Computed values

Compound  Method  Remark  Cahill–Pohl κ_min at room temperature [W m⁻¹ K⁻¹]  High-temperature limit of the Cahill-Pohl minimum thermal conductivity [W m⁻¹ K⁻¹]  Longitudinal wave velocity [km/s]  Shear sound velocity [km/s]
glassy Si0.69Mg0.31O1.69  r2SCAN+rVV10  a learned potential made the glass  1.1  1.3  6.21  3.51
glassy Ge0.22As0.47Se0.31  r2SCAN+rVV10  a learned potential made the glass; its conductivities tend to be high  0.35  0.36  2.71  1.52
glassy aluminum hafnium silicon oxynitride (Hf/(Al+Hf+Si) = 0.17, Si/(Al+Hf+Si) = 0.07, N/(N+O) = 0.08)  r2SCAN+rVV10  a learned potential made the glass  1.3  1.6  6.80  3.77
amorphous Si52N34H14 at 2.393 g/cm³  r2SCAN+rVV10  a learned potential made the glass  1.3  1.7  8.15  4.81